Simulation summary

1. RbH3P2O6 in P-1: r2SCAN+rVV10 unit cell volume (24 atoms) 306.7 Å³
2. Au2SnP2 in Cmcm: r2SCAN meta-GGA unit cell volume 412.8 Å³, number of atoms in the cell 20, volume per atom 20.64 Å³